Simulation summary

crystal & space group & theory & result \\
\hline
BiCuSeO & P4/nmm & optB88-vdW & conventional cell volume (8 atoms) 143.9 Å³; volume per atom 17.98 Å³ \\
hexagonal Ce₂O₃ & - & PBEsol & unit cell volume 73.76 Å³; number of atoms in the cell 5 \\